Computed values

Within r2SCAN, a (001) slab of HfZrAu (space group I4mm) (half a plane of Au termination above Zr) is found to have an E_vac − EF of 4.40 eV.

Within r2SCAN, the (110) surface of PuRh2 (space group Fd-3m) (ending in Rh over PuRh) is found to have an E_vac − EF of 4.09 eV.

Within r2SCAN, a (211) slab of Co8Zn (space group I4/mmm) is found to have an E_vac − EF of 4.52 eV.

Within BEEF-vdW, a (10-10) slab of Zr3Ir2AuAl3 (space group P-62m) (18.9 Å film) is found to have an E_vac − EF of 4.14 eV.

A (100) slab of K2RuCl4Br2 (space group I4/mmm) (10.4 Å film) was studied in vdW-DF-C09, where its E_vac − EF equals 5.76 eV.

Within r2SCAN, a (103) slab of V2B (space group I4/m) is found to have an E_vac − EF of 4.54 eV.

A (001) slab of Ti6CN3 (space group P21/m) (8.3 Å film) was studied in LDA, where its E_vac − EF equals 3.51 eV.

Within r2SCAN+rVV10, a (111) slab of HgSnSe (space group Cmme) (Sn termination above Se) is found to have an E_vac − EF of 4.08 eV.

Within r2SCAN, a (001) slab of Sc3Ni4Si4 (space group Immm) (Sc termination above 2 Ni) is found to have an E_vac − EF of 3.22 eV.

Within r2SCAN, a (010) slab of ScRuGe2 (space group Pbam) (2 Ge termination above ScGe2) is found to have an E_vac − EF of 4.29 eV.

A (110) thin film of MgZrZn2 (about 9 Å thick, with Ag for the outermost Mg) was studied in r2SCAN, where its E_vac − EF equals 4.12 eV.

Within r2SCAN, a (001) slab of TiNbO4 (space group Cm) (half a plane of Ti termination above O) is found to have an E_vac − EF of 3.74 eV.

Within r2SCAN+rVV10, a (001) slab of CuHg2GaSe4 (space group I-4) (2 Se termination above HgGa) is found to have an E_vac − EF of 5.97 eV.

A (110) slab of Ti5Si4 (space group P41212) was studied in r2SCAN, where its E_vac − EF equals 4.59 eV.

Within r2SCAN, a (100) slab of RuB (space group Immm) (4.3 Å film) is found to have an E_vac − EF of 4.59 eV.

Within r2SCAN, a (001) slab of PrMnSi (space group P4/nmm) (Pr termination above Si) is found to have an E_vac − EF of 2.57 eV.